When cesium thorate (Cs2ThO3) (C2/m) is calculated with r²SCAN, the nearest neighbours (Th–O) is 2.36 Å and the nearest neighbours (Cs–O) is 2.85 Å.
We ran r2SCAN+rVV10 on RbBiS2 (R-3m) and found that its elastic constant (C11) is 80.8 GPa, its elastic constant (C12) is 22.7 GPa, its elastic constant (C13) is 29.8 GPa, its elastic constant (C33) is 73.2 GPa, its elastic constant (C44) is 29.7 GPa and its elastic constant (C14) is 14.0 GPa.
We ran r2SCAN+U on Be4NiO5 (Pmn21) and found that its magnetic moment is 0.00 μB per atom.
We ran r²SCAN on CdBeS2 (Pna21) and found that its strongest infrared line is 509 cm-1, its strongest infrared line's intensity is 393 km/mol, its total infrared intensity is 1882 km/mol and its highest polar longitudinal frequency is 589 cm-1.
We ran r²SCAN on Mn2MoWPt2Ni2 (Fmmm) (remark: doubtful) and found that its magnetic moment is 0.27 μB per atom.
When MgZnO2 (P4/nmm) (-3% biaxial strain in the (001) plane) is calculated with r²SCAN, the lattice constant a is 2.909 Å, the lattice constant c is 8.734 Å, the density is 5.469 g/cm³, the mean distance to the nearest neighbour is 2.057 Å, the shortest distance from Zn to its first shell of neighbours is 2.057 Å and the longest distance from Zn to its first shell of neighbours is 2.244 Å.
We ran r2SCAN with HSE06 band edges on the point defect Mg(i) in MgZrN2 (R-3m) (in the growth that favours it most) (remark: further charges may be stable) and found that its formation energy with Fermi level in mid gap is 2.20 eV.
When an In0.25Al0.75Sb/Zn0.5Mg0.5Te heterostructure on a (110) Zn0.5Mg0.5Te substrate is calculated with HSE06 + spin-orbit coupling, the hole barrier from the first layer into the second is 0.965 eV, the calculated first layer's gap is 1.379 eV and the calculated second layer's gap is 2.411 eV.
When Sc2AlN3 (P-3m1) is calculated with PET-OMat-S (machine-learned potential), the mean lattice thermal conductivity at 300 K is 17.07 W/(m K), the lattice thermal conductivity across the c axis at 300 K is 17.24 W/(m K), the lattice thermal conductivity along the c axis at 300 K is 16.75 W/(m K) and the mean lattice thermal conductivity at 300 K with a single isotope of each element is 17.08 W/(m K).
We ran r²SCAN on NaGdP4O12 (P21/c) and found that its field gradient Vzz (Na) is 0.71 ×10²¹ V/m², its field gradient's asymmetry (Na) is 0.71, its quadrupole coupling size (Na) is 1.78 MHz, its highest NQR line (Na) is 0.962 MHz, its field gradient Vzz (Gd) is 11.1 ×10²¹ V/m² and its field gradient's asymmetry (Gd) is 0.64.
We ran r2SCAN + spin-orbit coupling on CaBi2O5 (Cmcm) (remark: The undoped crystal's own electrons and holes change the coefficient by 10 μV/K or more up to 10²¹ per cm³ at 300 K, up to 10²¹ at 600 K and up to 10²¹ at 900 K, and the second set's often at heavier doping and lower temperature too. Those values, of which some even have their sign reversed, hang on the overlap, and on giving electrons and holes the same relaxation time. r2SCAN can close a real gap. HSE06 gives these bands no gap) and found that its undoped Seebeck coefficient with scattering by density of states (600 K) is 2 μV/K and its undoped Seebeck coefficient with scattering by density of states (900 K) is 4 μV/K.
We ran r²SCAN on Fe6H (P-4m2) and found that its largest atomic moment is 2.81 μB, its magnetisation is 2.49 T, its size of the spin polarisation at Fermi level is 52 % and its lead of parallel spins over the best other order is 197 meV per magnetic atom.